Simulation summary

Compound, Space group, Case, Method, net moment change [Bohr magnetons]
Ba3Fe3NbSi2O14, P321, "neutral Nb vacancy, Nb-rich", r2SCAN+U, -1
Mg7NiO8, P4/mmm, "neutral Ni vacancy, Ni-rich", r2SCAN+U, 0.0